DFT results

We ran r2SCAN+U on Na2CaWF8 (sodium calcium tungsten fluoride) (space group Pmmm, orthorhombic) and found that its net magnetic moment is 0.17 μB/atom.

When BaMn2N3 (barium manganese nitride) (space group Cmcm, orthorhombic) is calculated with r2SCAN, the formation energy is -0.60 eV/atom.

When LaYSc2Se4 (lanthanum yttrium scandium selenide) (space group P2/m, monoclinic) is calculated with r2SCAN, the resistivity times mean free path along worst axis is 13.3 ×10⁻¹⁶ Ω m².

When RbGdTeS (space group R3m, rhombohedral) is calculated with r2SCAN+rVV10, the band centre from the valence band top (filled shells, Te 5s) is -9.87 eV, the electrons per atom (filled shells, Te 5p) is 4.8, the band centre from the valence band top (filled shells, Te 5p) is -1.46 eV, the electrons per atom (filled shells, S 3p) is 4.9 and the band centre from the valence band top (filled shells, S 3p) is -2.53 eV.

We ran r2SCAN on La2NBi (space group P4/nmm, tetragonal) and found that its density of states within about 0.2 eV of the Fermi level is 0.080 states/eV per atom.

We ran mBJ on SnMgSe2 (tin magnesium selenide) (space group P6_3mc, hexagonal) and found that its computed smallest direct gap is 2.080 eV.

We ran r2SCAN+rVV10 on a film of cubic strontium selenide (100) on orthorhombic GeAsSe(001) and found that its work of separation is 0.315 J/m², its shortest distance across is 3.35 Å and its interface dipole is -0.402 eV.

When the (110) surface plane of Ta-Mn-Ru compound Ta2MnRu (space group P4/mmm, tetragonal) (8.7 Å film) is calculated with PBEsol, the net magnetic moment is 0.00 μB/atom.

When TmRuF7 (thulium ruthenium fluoride) (space group P2_1/m, monoclinic) is calculated with r2SCAN, the Neel temperature without 4f moments is 8.4 K, the mean field temperature without 4f moments is 12 K, the Curie Weiss temperature without 4f moments is -12 K, the magnon bandwidth is 3.2 meV, the fastest magnon speed is 1.6 km/s and the slowest magnon speed is 1.2 km/s.

When a film of cubic tantalum nitride (100) on cubic silicon(100) is calculated with r2SCAN+rVV10, the shortest distance across is 1.82 Å and the interface dipole is -1.61 eV.

When a film of cubic zinc selenide (110) on rock-salt magnesium oxide (100) is calculated with r2SCAN+rVV10 with HSE06 band edges, the valence offset (film less substrate) is 0.49 eV and the conduction offset (film less substrate) is -3.86 eV.

When a film of tetragonal tantalum phosphide (103) on orthorhombic nickel germanide (101) is calculated with r2SCAN+rVV10, the work of separation is 3.04 J/m², the shortest distance across is 2.17 Å and the contact potential is 0.26 eV.